Simulation summary

With r2SCAN, we obtain for In4SnS8 (space group R3m) (remark: signs depend on the cell's orientation) a bare electronic contribution to r33 of 3.90 pm/V, a bare electronic contribution to r22 of 1.75 pm/V, a bare electronic contribution to r13 of -1.37 pm/V and a bare electronic contribution to r51 of -1.32 pm/V.
With r2SCAN, we obtain for Cu3VTeS3 (space group R3m) (remark: signs depend on the cell's orientation) a bare electronic contribution to r13 of 1.29 pm/V, a bare electronic contribution to r33 of 0.76 pm/V, a bare electronic contribution to r51 of 1.24 pm/V and a bare electronic contribution to r22 of 0.25 pm/V.